Computed values

stannite Cu2ZnGeS4 [I-42m], at 300 K by r²SCAN => frequency below which heat is carried (50%) 43 cm-1, frequency below which heat is carried (90%) 76 cm-1
Ti8In4BN3 [P-3m1] by r²SCAN => mean Bader basin volume (Ti) 10.5 Å³, mean Bader basin volume (In) 25.5 Å³, mean Bader basin volume (B) 14.5 Å³, mean Bader basin volume (N) 12.2 Å³
SrPb2SnTe4 [P4/mmm] by HSE => elastic constant C13 7.55 GPa, elastic constant C33 102.2 GPa, elastic constant C44 12.86 GPa, Poisson's ratio (Hill average) 0.252, longitudinal speed of sound in a polycrystal 3.261 km/s, transverse speed of sound in a polycrystal 1.877 km/s
NaTlTiCl6 [P312] by r²SCAN+rVV10 => nearest neighbours (Ti–Cl) 2.35 Å, nearest neighbours (Na–Cl) 2.74 Å, nearest neighbours (Tl–Cl) 3.12 Å